DFT results

| formula | space group | method | Im ε_inter at ħω = 3 eV | Im ε_inter at ħω = 5 eV |
|---|---|---|---|---|
| Y₈GeAs₄S₃ | R3̄m, no. 166 | r2SCAN | 8.1 | 8.2 |
| BaSc₂Sb₂ | I4/mmm, no. 139 | r2SCAN+rVV10 | 8.6 | 8.7 |